Calculated properties

Task: estimate the SevenNet-l3i5 (machine-learned potential) result for Pt2Ni (P-3m1).
Answer: volume of the conventional unit cell 42.74 Å³, number of atoms in the cell 3 and volume per atom 14.25 Å³

Q: What does PBEsol give for CaLaGaS₄ (P2₁/m)?
A: The volume of the unit cell (Z = 2) is 315.9 Å³.

Q: What does PBEsol give for Pb₄Zn₄S₃Te₅ (P3m1)?
A: The unit cell volume is 495.6 Å³ and the number of formula units Z is 1.

Task: estimate the vdW-DF-C09 result for HfVN₂ (Pmmn).
Answer: cell volume V (Z = 2) 79.81 Å³ and volume per atom 9.976 Å³

Task: estimate the HSE06 result for Zn₂InSb₂ (I4/mmm).
Answer: unit cell volume (Z = 2) 255.0 Å³

Q: What does PET-OMat-S (machine-learned potential) give for Ca₂MgCu₂ (Immm)?
A: The unit-cell volume (10 atoms) is 230.5 Å³.

Task: estimate the PBEsol result for tungstic oxide (Imma).
Answer: unit cell volume 216.3 Å³, number of atoms in the cell 16 and volume per atom 13.52 Å³

Task: estimate the r2SCAN result for NaAcO (P4/nmm).
Answer: volume of the conventional unit cell 188.5 Å³ and number of formula units Z 2

Q: What does r²SCAN+rVV10 give for ordered Ti₀.₂₅Zr₀.₇₅O₂ (I4/mmm)?
A: The conventional cell volume is 251.7 Å³ and the number of atoms in the cell is 24.

Task: estimate the r²SCAN+U+rVV10 result for MnPoBr₆ (Fdd2).
Answer: conventional cell volume (64 atoms) 2043 Å³

Task: estimate the r2SCAN result for Fe₂CdSi (P4/mmm) (remark: doubtful: it relaxed to a cell whose proportions differ from the given one's by over 8%).
Answer: cell volume 54.04 Å³, number of atoms in the cell 4 and volume per atom 13.51 Å³

Task: estimate the TM result for WCr₂PtP (P4/mmm).
Answer: cell volume V 77.02 Å³, number of atoms in the cell 5 and volume per atom 15.40 Å³